Na<sub>8</sub>P<sub>2</sub>S in No. 12 by r2SCAN → energy above hull 33 meV/atom, cohesive energy 2.32 eV/atom, density 1.85 g/cm³
GaY<sub>3</sub>Te<sub>6</sub> in No. 36 by r2SCAN+rVV10 → energy above hull 48 meV/atom, cohesive energy 4.42 eV/atom, density 5.70 g/cm³, formation energy with spin-orbit coupling -1.302 eV/atom
BaYAuSe3 in Cmcm by r2SCAN+rVV10 → energy above hull 16 meV/atom, cohesive energy 4.83 eV/atom, density 6.92 g/cm³, formation energy with spin-orbit coupling -1.750 eV/atom
ThK<sub>2</sub>Cl<sub>8</sub> in No. 12 by r2SCAN+rVV10 → energy above hull 68 meV/atom, cohesive energy 3.72 eV/atom, density 2.67 g/cm³, formation energy with spin-orbit coupling -2.025 eV/atom
VOF2 in Cc by r2SCAN+U → energy above hull 19 meV/atom, density 3.52 g/cm³ [experiment: VOF2 (phase not stated): density = 3.396 g/cm³ (293 K, pycnometry)]
PtCuRb<sub>2</sub>O<sub>4</sub> in No. 38 by r2SCAN → energy above hull 62 meV/atom, cohesive energy 3.84 eV/atom, density 4.96 g/cm³, formation energy with spin-orbit coupling -1.048 eV/atom
K<sub>2</sub>PtSe<sub>2</sub>O<sub>6</sub> in No. 12 by r2SCAN+rVV10 → energy above hull 106 meV/atom, cohesive energy 3.91 eV/atom, density 4.59 g/cm³, formation energy with spin-orbit coupling -1.142 eV/atom
C<sub>4</sub>H<sub>8</sub>F<sub>2</sub>O<sub>6</sub>Pb<sub>2</sub>S<sub>2</sub> in No. 15 by r2SCAN+rVV10 → energy above hull 115 meV/atom, cohesive energy 4.34 eV/atom, density 4.24 g/cm³, formation energy with spin-orbit coupling -0.944 eV/atom